Computed values

With r2SCAN+rVV10, we obtain for CrTi3S8 (space group R-3m) a C11 of 126 GPa, a C12 of 26.9 GPa, a C13 of 22.4 GPa, a C33 of 31.3 GPa, a C44 of 4.4 GPa and a C14 of 0.6 GPa.

With r2SCAN meta-GGA, we obtain for SrPd4AlSn2 (space group R-3m) a modulus of the aluminum nuclear quadrupole coupling e²Qq/h of 3.13 MHz, a highest Al NQR frequency of 0.938 MHz, an electric field gradient Vzz at Sn of 6.96 ×10²¹ V/m² and an EFG asymmetry parameter η at the Sn site of 0.00.

Calculations on AmAtF (space group P4/nmm) with r2SCAN+rVV10 yield a calculated band gap Eg of 0.86 eV.

Calculations on La2NiBeI (space group P-6m2) with r2SCAN+rVV10 yield an atomic volume of 25.4 Å3/atom.